Calculated properties

ScCuMnGe2 (I-4m2)
functional: r²SCAN
remark: another spin order may be lower
magnetic moment: 3.57 μB/formula unit

CrMn2InN (P4/mmm)
functional: r²SCAN
magnetic moment: 0.00 μB/formula unit